Calculated properties

ZrIrCuIn in #216 / PET-MAD-S 1.6 (machine-learned potential) / lowest optical phonon at the zone centre (negative if imaginary): 98.93 cm⁻¹
anti-CdCl2-type Y2C, -1.6% (0001) biaxial strain / BEEF-vdW / lowest optical phonon at the zone centre (negative if imaginary): 130.6 cm⁻¹
Y2SeH4 in #166 / DFT-r2SCAN / lowest optical phonon at the zone centre (negative if imaginary): 111.0 cm⁻¹ / mean electronic relative permittivity: 7.305 / long-wavelength refractive index (mean over directions): 2.703
Sr2MgO2ClBr in I4mm / MACE-MPA-0 (machine-learned potential) / lowest optical phonon at the zone centre (negative if imaginary): 70.81 cm⁻¹